First-principles data

Calculations on HfNb11In2Sb2 (Fmm2) with isotropic Eliashberg theory in r²SCAN yield a T_c (iso. Eliashberg, r2SCAN) of 20.9 K.